First-principles data

PrNi5 (P6/mmm), +2.4% biaxial strain parallel to (0001) by PBEsol+DMFT → Sommerfeld parameter γ 38.268 mJ/(mol K²) [experimental value: unstrained PrNi5 (hexagonal, P6/mmm): Sommerfeld coefficient = 40.02 mJ/(mol K²)]
ScNiGe (P63mc) by PBEsol+DMFT → Sommerfeld parameter γ 8.505 mJ/(mol K²)
RuS (P4/nmm) by PBEsol+DMFT → Sommerfeld parameter γ 1.654 mJ/(mol K²)
La3Ni2IrZn3 (P-6) by PBEsol+DMFT → Sommerfeld parameter γ 14.634 mJ/(mol K²)
Fe3NiSi4 (R3), at 2.5 GPa by PBEsol+DMFT → Sommerfeld parameter γ 34.568 mJ/(mol K²)
TiIrGa5 (P4/mmm) by PBEsol+DMFT → Sommerfeld parameter γ 8.694 mJ/(mol K²)
HfCrIr6 (P4/mmm), constrained to the HfCrPt6 lattice by PBEsol+DMFT → Sommerfeld parameter γ 18.848 mJ/(mol K²)
TaV2Ge2 (P4/mbm) by PBEsol+DMFT → Sommerfeld parameter γ 14.555 mJ/(mol K²)
PdPtZnTe6 (P312) by PBEsol+DMFT → Sommerfeld parameter γ 10.764 mJ/(mol K²)
RhCoPt2 (R-3m), (11-20) surface, 4.0 Å film by PBEsol+DMFT → Sommerfeld parameter γ 81.08 mJ/(mol K²)
La3Ru2Si3 (C2/m) by PBEsol+DMFT → Sommerfeld parameter γ 8.920 mJ/(mol K²)
Ti2S (P63/mmc) by PBEsol+DMFT → Sommerfeld parameter γ 5.403 mJ/(mol K²)
NbRh5, slab cut parallel to the (100) plane, ~8 Å thick by PBEsol+DMFT → Sommerfeld parameter γ 22.350 mJ/(mol K²)
Fe3AlGe2 (Cmmm) by PBEsol+DMFT → Sommerfeld parameter γ 120.24 mJ/(mol K²)
Y2FeGa6, slab cut parallel to the (111) plane, ~15 Å thick, indexed on the ordered crystal's axes by PBEsol+DMFT → Sommerfeld parameter γ 30.969 mJ/(mol K²)
NbMo2Se4Te2 (P3m1) by PBEsol+DMFT → Sommerfeld parameter γ 9.693 mJ/(mol K²)
Fe6SnPb5 (Imm2) by PBEsol+DMFT → Sommerfeld parameter γ 516.6 mJ/(mol K²)
Pt5Ni4, (001) film, about 8 Å thick ({210} on the underlying cubic axes), with Au for the outermost Ni by PBEsol+DMFT → Sommerfeld parameter γ 40.131 mJ/(mol K²)
FeIr7 (Fm-3m), at 15 GPa by PBEsol+DMFT (remark: not the ground state) → Sommerfeld parameter γ 23.896 mJ/(mol K²)
B2 VRu (Pm-3m), at 4 GPa by PBEsol+DMFT → Sommerfeld parameter γ 9.668 mJ/(mol K²)
FeIr2Co (Pmmn), +2% biaxial strain parallel to (001) by PBEsol+DMFT → Sommerfeld parameter γ 42.60 mJ/(mol K²)
ScNi2B2C(100) (I4/mmm), 5.0 Å thick layer by PBEsol+DMFT → Sommerfeld parameter γ 11.304 mJ/(mol K²)
MgNi2 (Pnma) by PBEsol+DMFT → Sommerfeld parameter γ 10.338 mJ/(mol K²)
Y5NiSe4 (I4/m), biaxially strained by +2.4% in the (001) plane, cell otherwise fixed by PBEsol+DMFT → Sommerfeld parameter γ 17.96 mJ/(mol K²)
TiW3C2N2 (P3m1), on the lattice of CrW3C2N2 by PBEsol+DMFT → Sommerfeld parameter γ 9.344 mJ/(mol K²)
Ti4Fe5Ga(110) (P4/mmm), 4.1 Å thick layer by PBEsol+DMFT → Sommerfeld parameter γ 102.6 mJ/(mol K²)
W2NbVTe8 (Imm2) by PBEsol+DMFT → Sommerfeld parameter γ 39.95 mJ/(mol K²)
Cu3Au-type PtNi3(111), 6.2 Å thick layer by PBEsol+DMFT → Sommerfeld parameter γ 113.48 mJ/(mol K²)
BeCuSeTe (Cc) by PBEsol+DMFT → Sommerfeld parameter γ 5.192 mJ/(mol K²)
Co2IrNi3Ga2 (P-4m2) by PBEsol+DMFT → Sommerfeld parameter γ 92.96 mJ/(mol K²)
Nb3TeS5 (P31m) by PBEsol+DMFT → Sommerfeld parameter γ 15.588 mJ/(mol K²)
Co3Ni (P63/mmc) by PBEsol+DMFT → Sommerfeld parameter γ 85.00 mJ/(mol K²)